Q: What does SevenNet-0 (machine-learned potential) give for Cs4IrS3O (P1, No. 1) (remark: not the ground state)?
A: The unit cell volume is 305.4 Å³, the number of atoms in the cell is 9 and the volume per atom is 33.94 Å³.

Q: What does r2SCAN give for NbFeCoGa (F-43m, No. 216)?
A: The unit cell volume (Z = 4) is 210.9 Å³.